Simulation summary

We ran PET-OMAD-S (machine-learned potential) on PbZnSeTe [Cc] (remark: without LO-TO splitting) and found that its top zone-centre optical mode is 207 1/cm.
When Mn3Al2Si [Cmmm] is calculated with DFT-PBEsol (remark: without LO-TO splitting), the top zone-centre optical mode is 378 1/cm.
We ran DFT-r2SCAN on monoclinic Cs2NaVO4 [P21/m, monoclinic] (remark: without LO-TO splitting) and found that its top zone-centre optical mode is 847 1/cm.
When C15 TaCo2 [Fd-3m] is calculated with DFT-r2SCAN (remark: without LO-TO splitting), the top zone-centre optical mode is 380 1/cm.
We ran DFT-PBEsol on cubic IrPdCuGa [F-43m, cubic] (+1% (001) biaxial strain) (remark: without LO-TO splitting) and found that its top zone-centre optical mode is 215 1/cm.
We ran DFT-PBEsol on trigonal ordered Ba0.5Ca0.5ZnSi [P-3m1, trigonal] (remark: without LO-TO splitting) and found that its top zone-centre optical mode is 296 1/cm.
When monoclinic ordered Hg0.75Zn0.25S [Cm, monoclinic] is calculated with DFT-PBEsol (remark: without LO-TO splitting), the top zone-centre optical mode is 308 1/cm.
When rhombohedral SnTe2 [R-3m, rhombohedral] is calculated with DFT (LDA) (remark: without LO-TO splitting), the top zone-centre optical mode is 166 1/cm.
When trigonal Ga2AlAs2P [P3m1, trigonal] is calculated with DFT-PBEsol (remark: without LO-TO splitting), the top zone-centre optical mode is 411 1/cm.
We ran SevenNet-0 (machine-learned potential) on tetragonal CaY2InC [P4/mmm, tetragonal] (remark: without LO-TO splitting) and found that its top zone-centre optical mode is 372 1/cm.
When ScNi6P4 [P-6m2] is calculated with SevenNet-l3i5 (machine-learned potential) (remark: without LO-TO splitting), the top zone-centre optical mode is 396 1/cm.
When orthorhombic InAg2Bi [Pmmn, orthorhombic] is calculated with DFT-r2SCAN (remark: without LO-TO splitting), the top zone-centre optical mode is 164 1/cm.